compound	symmetry	system	theory	remark	result
Sn6SbSe3S2	C2/m	-	r²SCAN+rVV10	-	CIE L* 83; a* (CIELAB colour) -2; CIE b* -1; C* value in CIELAB color space 2
Ta3V2W3	Immm	-	r2SCAN	-	G 87.0 GPa; E-modulus 231 GPa; Poisson's ratio ν 0.33; mass density 15.5 g/cm^3; bulk modulus of elasticity 224 GPa; AU 0.09
Sr2NiAuP2	P-6m2	-	r2SCAN	-	bare conduction-electron plasma energy Ep 3.53 eV; lowest of the three principal unscreened plasma energies 0.33 eV; lowest plasmon energy 13.52 eV; solar absorptance of an opaque sample 58 %; visible light transmittance of a 10 nm film 44 %; width of the hyperbolic region 0.23 eV
La3NbN4	Pmn2_1	-	r2SCAN	-	E_coh 6.09 eV atom⁻¹; mass density 6.08 g/cm^3
BSe	R-3m	biaxially strained by +0.8% in the (0001) plane	r²SCAN+D3(BJ)	doubtful: the cell may not be fully relaxed	perpendicular strain ε⊥ along the (0001) normal 0.258 %
Tl2Fe(SO4)2·6H2O	P21/c	-	r²SCAN+U	without LO-TO splitting	highest optical phonon frequency at Γ 3508 cm-1
CrOF	P2_1/c	-	r²SCAN+U	-	G 78.5 GPa; E-modulus 203 GPa; Poisson's ratio ν 0.29; mass density 4.63 g/cm^3; bulk modulus of elasticity 163 GPa; AU 0.58
Lu3InN	Pm-3m	using the Sc3InN cell parameters	PBEsol	-	density of states N(E) averaged over approximately EF ± 0.2 eV 0.296 states/eV per atom; Drude plasma energy ħω_p averaged over directions 3.752 eV; directionally averaged resistivity–mean free path product 19.35 10⁻¹⁶ Ω m²
Li2(OH)I	Pnma	-	r2SCAN	-	ΔEf -1.56 eV atom⁻¹
Al31SiO48	R3	-	r2SCAN	-	G 153 GPa; E-modulus 382 GPa
Zn6Ga12Al	R-3	-	r2SCAN	-	CIE L* 93; a* (CIELAB colour) -1; CIE b* 2; C* value in CIELAB color space 2
LiNb13O33	C2/m	-	BEEF-vdW	-	harmonic mean of the directional hole effective masses 8.467 m₀
D019 Fe3Ga	P63/mmc	-	r2SCAN	-	ΔEf -0.09 eV atom⁻¹
Cs2HfS4	Pbca	phosphorus dopant on a sulfur site (PS)	the study of a defect (r²SCAN+rVV10, against HSE06's band edges)	-	ΔEf of the defect at midgap under optimal growth conditions for its formation 2.87 eV
CuGaTeSe	Cc	-	r2SCAN	-	slope of the VB edge energy vs. temperature at T = 300 K in a fixed cell -0.03 meV/K; fixed-lattice zero-point renormalisation of the valence band edge 5 meV; electron–phonon renormalisation of the valence band maximum at 300 K with fixed lattice parameters -4 meV
ferroelectric NaNO2	-	-	r2SCAN	-	Bader volume averaged over Na sites 8.6 Å³; Bader volume averaged over N sites 11.1 Å³; Bader volume averaged over O sites 16.1 Å³